Simulation summary

According to DFT (PBE), PdNiAu₂Sn₄ (#164) has a cell volume V (8 atoms) of 168.8 Å³.

According to MACE-MPA-0 (machine-learned potential), Y₂AlPbSi₂ (#2) has a cell volume V of 133.4 Å³, a number of formula units Z of 1 and a volume per atom of 22.23 Å³.

According to r2SCAN meta-GGA, Cd2HfSnO6 (C2/m) has a cell volume V of 248.7 Å³, a number of formula units Z of 2 and a volume per atom of 12.43 Å³.

According to r2SCAN+U, Na₃Fe₄O₇ (#1) has a cell volume V of 185.9 Å³ and a number of atoms in the cell of 14.

At the PBEsol+D3(BJ)-ATM level, AuAgCl6 (R-3) shows a cell volume V (hexagonal axes, 24 atoms) of 531.5 Å³.

According to HSE06 hybrid DFT, CdBe₅Se₆ (#8) has a cell volume V of 449.5 Å³ and a number of formula units Z of 2.

At the r2SCAN+rVV10 level, Sr₆PtSb₂ (#189) shows a cell volume V (9 atoms) of 312.8 Å³ and a volume per atom of 34.76 Å³.

At the DFT (PBEsol) level, Ta₂NbRu₆Pt₃ (#12) shows a cell volume V of 348.9 Å³, a number of formula units Z of 2 and a volume per atom of 14.54 Å³.

At the r2SCAN+rVV10 level, NaLuSi2O4(OH)4 (C2) shows a cell volume V of 290.9 Å³ and a number of formula units Z of 2.

At the DFT (PBEsol) level, tellurium(IV) oxide (#46) shows a cell volume V (Z = 8) of 388.4 Å³ and a volume per atom of 16.18 Å³.

At the HSE06 hybrid DFT level, titanium(IV) oxysulfate (#62) shows a cell volume V (28 atoms) of 382.5 Å³.

At the DFT (PBEsol) level, CaAuAlSi2 (I-4m2) shows a cell volume V (Z = 2) of 183.8 Å³ and a volume per atom of 18.38 Å³.

At the PET-OMat-S (machine-learned potential) level, AlVO4 (P-421m) shows a cell volume V (Z = 2) of 120.0 Å³.

At the r2SCAN meta-GGA level, Zr₂Se₃ (#11) shows a cell volume V (Z = 2) of 240.5 Å³.

At the r2SCAN+rVV10 level, Ca₄Sn₃Te₇ (#139) shows a cell volume V (28 atoms) of 895.4 Å³.

According to r2SCAN meta-GGA, Co₂Hf₂NbN₅ (#12) has a cell volume V of 218.4 Å³ and a number of atoms in the cell of 20.

At the DFT-LDA level, LiBa₂AgP₂ (#187) shows a cell volume V (Z = 1) of 145.7 Å³.

At the PET-OMAD-S (machine-learned potential) level, V2IrC (R3m) shows a cell volume V (hexagonal axes) of 134.5 Å³, a number of formula units Z of 3 and a volume per atom of 11.21 Å³.

At the r2SCAN+rVV10 level, Zr₂CCl₂ (#166) shows a cell volume V (hexagonal axes) of 274.6 Å³ and a number of atoms in the cell of 15.

At the LAK level, dhcp lanthanum metal shows a cell volume V of 171.7 Å³ and a number of atoms in the cell of 4.

According to r2SCAN meta-GGA, Hf2NbC2 (C2/c) has a cell volume V (Z = 4) of 287.6 Å³.

According to r2SCAN+U, CuNi₄O₈ (#8) has a cell volume V (Z = 2) of 247.3 Å³ and a volume per atom of 9.510 Å³.

At the r2SCAN+U level, iron(II) tungstate (#7) shows a cell volume V (Z = 2) of 151.2 Å³.

According to PET-OMat-S (machine-learned potential), CdAlGaSe3Te (P1) has a cell volume V (7 atoms) of 201.0 Å³ and a volume per atom of 28.71 Å³.